Calculated properties

1. zinc succinate (C2, No. 5): DFT-r2SCAN average Bader volume of Zn 11.1 Å3, average Bader volume of H 6.6 Å3, average Bader volume of C 6.7 Å3, average Bader volume of O 16.7 Å3
2. Ag3AuS2 (R32): DFT-r2SCAN band gap pressure coefficient -25.0 meV/GPa, calculated slope of Eg versus the natural logarithm of volume 1.17 eV, calculated derivative of the smallest direct gap with respect to ln V -1.01 eV, bulk modulus under hydrostatic loading 46.6 GPa
3. CaCu5-type NdIr5: DFT-r2SCAN G 98.2 GPa, Young's modulus 260 GPa, Poisson's ratio σ 0.32, crystallographic density Dx 17.4 g cm⁻³, bulk modulus under hydrostatic loading 245 GPa, universal anisotropy index A^U 0.29
4. Ag3Zn5 (Cmmm), (110) surface, ending in half a plane of AgZn over Ag: DFT-r2SCAN surface energy σ 0.97 J/m^2
5. Mg-Al compound Mg2Al (Cmcm, No. 63): DFT-r2SCAN electric field gradient Vzz at Al 0.98 ×10²¹ V/m², electric field gradient asymmetry η at the aluminum nucleus 0.19, modulus of the aluminum nuclear quadrupole coupling e²Qq/h 3.47 MHz, Al NQR frequency ν_NQR (highest line) 1.03 MHz
6. Y2CuB4O10 (P21/c): DFT-r2SCAN density of states effective mass for electrons 10 m_e, Nc at 300 K 8.5e+20 cm^-3, gap to the next-higher conduction band in the same spin channel 0.00 eV, energy distance to the bottom of the conduction band of opposite spin 3.50 eV, effective mass (holes) 37 m_e, valence-band density-of-states effective mass 14 m_e
7. hafnium nickel ruthenium boride HfNiRu2B (P4/mmm, No. 123): DFT-r2SCAN reflectance at a wavelength of 450 nm 49 %, reflectance at a wavelength of 550 nm 52 %, reflectance at a wavelength of 633 nm 49 %, reflectance at a wavelength of 650 nm 49 %
8. BeCd4Se2Te3 (Cm, No. 8): DFT-PBEsol V/N 28.9 Å³/atom
9. BaAg2SiTe2Se2 (C2, No. 5): r2SCAN+rVV10 density of states effective mass for electrons 0.43 m_e, Nc at 300 K 7.1e+18 cm^-3, energy separation to the next conduction band 1.58 eV, effective mass (holes) 0.36 m_e, valence-band density-of-states effective mass 0.38 m_e, hole effective density of states (Nv) at 300 K 5.8e+18 cm^-3
10. zirconium niobium telluride Zr3NbTe8 (R-3m, No. 166), sheet, 1L: r2SCAN+D3(BJ) cleavage energy 0.34 J/m^2
11. sodium copper cobalt fluoride NaCuCo2F8 (Cmmm, No. 65): r2SCAN+U E_form -2.27 eV/atom
12. cesium lanthanum magnesium bromide CsLaMgBr6 (P-31c, No. 163): r2SCAN+rVV10 calculated Eg (direct) 4.56 eV